| formula | space group | functional | lattice vibrational entropy at 50 K [J/(mol K)] | lattice vibrational entropy at 100 K [J/(mol K)] | lattice vibrational entropy at 200 K [J/(mol K)] | lattice vibrational entropy at 298 K [J/(mol K)] | lattice vibrational entropy at 600 K [J/(mol K)] | lattice vibrational entropy at 1000 K [J/(mol K)] | experiment |
|---|---|---|---|---|---|---|---|---|---|
| RbVF4·2H2O | C2/c | r2SCAN+U | 30 | 78 | 164 | 232 | 380 | 506 | - |
| rock-salt EuTe | Fm-3m | r2SCAN+rVV10 | 17.8 | 43.4 | 75.2 | 94.8 | 129.2 | 154.6 | standard entropy 113.8 J/(mol K) (rock-salt, 298 K) |
| Hf2Pd4Sb4Zr | I-42m | DFT-r2SCAN | 44 | 145 | 302 | 405 | 593 | 732 | - |
| Rb2AgGaF6 | Fm-3m | DFT-r2SCAN | 54 | 135 | 256 | 342 | 506 | 631 | - |
| CaNi2Si | P63/mmc | DFT-r2SCAN | 7.6 | 33.2 | 81.2 | 115.6 | 182.0 | 232.0 | - |
| O2TeY2 | Fddd | DFT-r2SCAN | 14.0 | 44.5 | 98.0 | 139.0 | 219.5 | 282.0 | - |
| CdSO4 | Cmcm | DFT-r2SCAN | 13.8 | 40.8 | 87.0 | 123.0 | 204.0 | 273.0 | CdSO4 (orthorhombic, Pmn21): standard entropy 123 J/(mol K) (298 K) |
| CuAlTe2 | Pm | r2SCAN+rVV10 | 36.0 | 75.6 | 131.6 | 168.0 | 236.0 | 286.4 | - |
| gadolinium orthoferrite (FeGdO3) | - | r2SCAN+U | 7.0 | 25.5 | 67.5 | 104.0 | 181.0 | 242.5 | - |
| C36 HfZn2 | P6_3/mmc | DFT-r2SCAN | 10.8 | 38.7 | 81.6 | 109.8 | 160.8 | 198.9 | - |
| K2AgCaBr5 | Cmc21 | r2SCAN+rVV10 | 90.9 | 199.8 | 339.3 | 424.8 | 580.5 | 694.8 | - |
| CaIn | Pm-3m | DFT-r2SCAN | 16.0 | 38.2 | 68.4 | 87.4 | 121.8 | 147.0 | - |
| CsCoCl3·2H2O | Pcca | r2SCAN+U | 41 | 102 | 200 | 271 | 415 | 530 | - |
| CdTe2Zn | P-4m2 | r2SCAN+rVV10 | 34.4 | 78.4 | 138.4 | 176.8 | 245.2 | 296.0 | - |
| tetragonal Si3W5 | - | DFT-r2SCAN | 18.4 | 71.2 | 163.2 | 231.2 | 361.6 | 461.6 | standard entropy 230 J/(mol K) (single crystal) |
| monoclinic CaGa2O4 | - | DFT-r2SCAN | 9.8 | 37.8 | 94.5 | 142.1 | 246.4 | 331.1 | - |